Computed values

According to r2SCAN+rVV10, Ni11In2Te4 (space group Amm2) has a conventional cell volume of 535.2 Å³ and a number of formula units Z of 2.

At the r2SCAN+SOC level, AlCuZnHf (space group F-43m, no. 216) shows a unit cell volume (16 atoms) of 244.1 Å³ and a volume per atom of 15.26 Å³.